[r²SCAN+rVV10] HfSe3 (hafnium triselenide) in P2_1/m: phonon contribution to the entropy (T = 50 K) = 19.6 J/(mol K), phonon contribution to the entropy (T = 100 K) = 56.4 J/(mol K), phonon contribution to the entropy (T = 200 K) = 112.8 J/(mol K), phonon contribution to the entropy (T = 298 K) = 149.6 J/(mol K), phonon contribution to the entropy (T = 600 K) = 217.6 J/(mol K), phonon contribution to the entropy (T = 1000 K) = 268.4 J/(mol K)
[r2SCAN] Cu2HgGeSeS3 in Cm: phonon contribution to the entropy (T = 50 K) = 46.4 J/(mol K), phonon contribution to the entropy (T = 100 K) = 110.4 J/(mol K), phonon contribution to the entropy (T = 200 K) = 212.8 J/(mol K), phonon contribution to the entropy (T = 298 K) = 284.0 J/(mol K), phonon contribution to the entropy (T = 600 K) = 417.6 J/(mol K), phonon contribution to the entropy (T = 1000 K) = 518.4 J/(mol K)